Simulation summary

AlGa₇Mg₁₆P₈N₃₂ in Cm / r2SCANh / unit-cell volume 1391 Å³ / number of formula units Z 2 / volume per atom 10.87 Å³
wurtzite HgTe / SevenNet-l3i5 (machine-learned potential) / cell volume V (Z = 2) 148.1 Å³
GeSiSe₄ in P4̄2m / r2SCAN+rVV10 / unit cell volume 152.6 Å³ / number of atoms in the cell 6
Ga₅PAs₂Sb₂ in R3m / GGA-PBEsol / cell volume (hexagonal axes) 733.6 Å³ / number of formula units Z 3
Cr₅W₄ in I4/mmm / GGA-PBEsol / unit cell volume (18 atoms) 240.1 Å³ / volume per atom 13.34 Å³
In₆Ti₅Hf in Immm / r2SCAN+SOC / unit cell volume 463.9 Å³ / number of formula units Z 2
HfBr₂Cl in Amm2 / HSE06+D3 / cell volume V (16 atoms) 498.2 Å³
Co₂Fe₈Si in C2/m / r²SCAN / cell volume V (Z = 2) 252.2 Å³